monoclinic CeCr4Am3O12 [#6] was studied in r2SCAN+U, where its calculated whole band gap of the insulating spin equals 2.95 eV.